Computed values

formula	symmetry	functional	monolayer ionization potential [eV]	monolayer electron affinity χ [eV]	layer thickness d (between outermost atomic centres) [angstrom]	monolayer strain on release from the crystal [%]	repeat distance per layer in the bulk [angstrom]	shortest interlayer contact [angstrom]
Ag2WS4	P-42m	r2SCAN+rVV10	5.75	4.12	2.76	0.3	5.28	3.55